Q: What does MEAM (force field) give for Ti [Fm-3m]?
A: The volume of the conventional unit cell (4 atoms) is 69.49 Å³ and the volume per atom is 17.37 Å³.

Task: estimate the MACE-MPA-0 (machine-learned potential) result for LuScMnFe$_3$C$_4$ [C2, monoclinic].
Answer: volume of the conventional unit cell 214.0 Å³ and number of formula units Z 2

Task: estimate the r²SCAN result for Zr$_3$Mn$_7$Fe$_2$ [R$\bar{3}$m, rhombohedral].
Answer: volume of the conventional unit cell (hexagonal axes) 550.8 Å³, number of formula units Z 3 and volume per atom 15.30 Å³

Q: What does r²SCANh give for AlB$_2$P$_2$Sb [P3m1, trigonal]?
A: The volume of the conventional unit cell is 100.3 Å³, the number of atoms in the cell is 6 and the volume per atom is 16.72 Å³.